{"compound": "rock salt LaS", "method": "DFT-LDA", "volume of the conventional unit cell [Å³]": 193.9, "number of formula units Z": 4}